* 4H-SiC, B–F complex (B_C–F_i): DFT-r2SCAN (remark: B_C–F_i(+4) may not be converged) (4+/2+) thermodynamic transition level above the valence band edge -0.12 eV
* wurtzite GaN, Cd–vacancy complex (Cd_Ga–Vac_N): DFT-r2SCAN (2+/0) thermodynamic transition level above the valence band edge 0.04 eV
* monoclinic HfO2 (P21/c), N–Nb complex (N_O–Nb_Hf): DFT-HSE06 (remark: the host may rearrange around N_O–Nb_Hf(+4)) (5+/4+) thermodynamic transition level above the valence band edge 0.90 eV, (5+/4+) thermodynamic transition level below the conduction band edge 4.79 eV, (4+/3+) thermodynamic transition level above the valence band edge 1.22 eV, (4+/3+) thermodynamic transition level below the conduction band edge 4.46 eV
* rhombohedral DyOF, Dy vacancy defect: r2SCAN with HSE06 band edges (remark: 4f levels left out) (2−/3−) thermodynamic transition level above the valence band edge 2.15 eV, (2−/3−) thermodynamic transition level below the conduction band edge 4.51 eV
* Be5Te3Se2 (I-4m2), I on the Te site, 4f site at (0, 0.5, 0.64): r2SCAN with HSE06 band edges (1+/1−) thermodynamic transition level above the valence band edge 2.27 eV, (1+/1−) thermodynamic transition level below the conduction band edge 0.38 eV
* Cd4Te3Se (Pmm2), In on the Cd site, at (0, 0, 0), Wyckoff 1a: r2SCAN+rVV10 with HSE06 band edges (1+/0) thermodynamic transition level above the valence band edge 1.38 eV, (1+/0) thermodynamic transition level below the conduction band edge 0.01 eV
* AlSr2BaO4F (I4/mcm), H interstitial: DFT-HSE06 (1+/1−) thermodynamic transition level above the valence band edge 4.13 eV, (1+/1−) thermodynamic transition level below the conduction band edge 1.99 eV
* baghdadite (ZrCa3Si2O9), N on the O site, 4e site (0.38, 0.61, 0.73): r2SCAN with HSE06 band edges (1+/0) thermodynamic transition level above the valence band edge 1.14 eV, (1+/0) thermodynamic transition level below the conduction band edge 5.19 eV, (0/1−) thermodynamic transition level above the valence band edge 2.21 eV, (0/1−) thermodynamic transition level below the conduction band edge 4.13 eV
* monoclinic AlNbO4 (C2/m), Cl on O's site, site 4i at 0.14 0 0.03: r2SCAN with HSE06 band edges (1+/0) thermodynamic transition level above the valence band edge 4.03 eV
* half-Heusler SnNiHf, Sb on the Sn site: DFT-HSE06 (remark: further charges may be stable) (1+/0) thermodynamic transition level above the valence band edge 0.45 eV, (1+/0) thermodynamic transition level below the conduction band edge 0.01 eV
* stannite CuZn2GaSe4 (I-42m), Si on Ga's site: r2SCAN with HSE06 band edges (1+/0) thermodynamic transition level above the valence band edge 1.78 eV, (1+/0) thermodynamic transition level below the conduction band edge 0.02 eV
* magnesium zinc sulfide (MgZn4S5) (P3m1), Zn-on-S antisite, 1b position, fractional coordinates 1/3, 2/3, 0.82: DFT-HSE06 (2+/1+) thermodynamic transition level above the valence band edge 1.82 eV, (2+/1+) thermodynamic transition level below the conduction band edge 1.63 eV, (1+/0) thermodynamic transition level above the valence band edge 2.11 eV, (1+/0) thermodynamic transition level below the conduction band edge 1.34 eV, (0/1−) thermodynamic transition level above the valence band edge 3.02 eV, (0/1−) thermodynamic transition level below the conduction band edge 0.43 eV